{"compound": "BN", "system": "diffusion of interstitial Mn, zinc-blende, q = 0, unpaired electrons: 1", "method": "r2SCAN", "remark": "If the spin changes on the way, to 3 unpaired electrons, the barrier in r2SCAN could be as low as 1.60 eV; If the spin changes on the way, to 3 unpaired electrons, the barrier in HSE06 could be as low as 1.38 eV; this method missed its lab check", "migration energy barrier for 3D percolation [eV]": 1.93}
{"compound": "ZnO", "system": "diffusion of interstitial La, q = +3", "method": "r2SCAN", "remark": "In r2SCAN a form with the displaced host atom further from the guest, or the host further rearranged, lies up to 0.5 eV below the lowest compact form", "migration energy (Em) for three-dimensional transport [eV]": 1.25}